Computed values

TiSnO4 (I41md, #109) (gap: G0W0) was studied in the Bethe-Salpeter equation (on r2SCAN's bands), where its binding energy of the lowest singlet exciton by the Bethe-Salpeter equation equals 0.400 eV, its separation of the lowest singlet from the first that isn't dark equals 278 meV and its height of the lowest singlet exciton above the lowest triplet equals 9.3 meV.